Computed values

amorphous Ca68Zr20B7P5 was studied in r²SCAN (remark: a learned potential made the glass; the alloy has partly unmixed; this method failed its lab check), where its thermal conductivity (electron + phonon) at 100 K equals 1.99 W/m-K, its thermal conductivity (electron + phonon) at 150 K equals 2.86 W/m-K, its thermal conductivity (electron + phonon) at 200 K equals 3.71 W/m-K, its thermal conductivity (electron + phonon) at 250 K equals 4.55 W/m-K, its thermal conductivity (electron + phonon) at 400 K equals 7.03 W/m-K and its thermal conductivity (electron + phonon) at 500 K equals 8.65 W/m-K. amorphous Ta40Ti36Si24 was studied in r²SCAN (remark: a learned potential made the glass; this method failed its lab check), where its thermal conductivity (electron + phonon) at 100 K equals 1.53 W/m-K, its thermal conductivity (electron + phonon) at 150 K equals 2.19 W/m-K, its thermal conductivity (electron + phonon) at 200 K equals 2.84 W/m-K, its thermal conductivity (electron + phonon) at 250 K equals 3.49 W/m-K, its thermal conductivity (electron + phonon) at 400 K equals 5.44 W/m-K and its thermal conductivity (electron + phonon) at 500 K equals 6.76 W/m-K. amorphous Zr67Ni26Al7 was studied in r²SCAN (remark: a learned potential made the glass; this method failed its lab check), where its thermal conductivity (electron + phonon) at 100 K equals 1.93 W/m-K, its thermal conductivity (electron + phonon) at 150 K equals 2.70 W/m-K, its thermal conductivity (electron + phonon) at 200 K equals 3.45 W/m-K, its thermal conductivity (electron + phonon) at 250 K equals 4.18 W/m-K, its thermal conductivity (electron + phonon) at 400 K equals 6.44 W/m-K and its thermal conductivity (electron + phonon) at 500 K equals 8.00 W/m-K. Within r²SCAN, amorphous Ni50B40Mo10 (remark: a learned potential made the glass; this method failed its lab check) is found to have a thermal conductivity (electron + phonon) at 100 K of 1.93 W/m-K, a thermal conductivity (electron + phonon) at 150 K of 2.76 W/m-K, a thermal conductivity (electron + phonon) at 200 K of 3.51 W/m-K, a thermal conductivity (electron + phonon) at 250 K of 4.23 W/m-K, a thermal conductivity (electron + phonon) at 400 K of 6.34 W/m-K and a thermal conductivity (electron + phonon) at 500 K of 7.74 W/m-K.